DFT results

CuAl₃P₂Se₂ [P4̄m2, #115], (001)-plane biaxial strain: +2%, cell clamped out of plane; r2SCAN meta-GGA; lowest zone-center optical phonon frequency (negative if imaginary) 66.73 cm⁻¹
Sn₂SSe [I4₁/amd, #141]; r2SCAN meta-GGA; lowest zone-center optical phonon frequency (negative if imaginary) -90.70 cm⁻¹
In₃AlAsP₃ [Pmm2, #25]; HSE06 hybrid DFT; lowest zone-center optical phonon frequency (negative if imaginary) 66.42 cm⁻¹
Te₄Sb₃AsI₄ [Cm, #8]; DFT-LDA; lowest zone-center optical phonon frequency (negative if imaginary) 41.42 cm⁻¹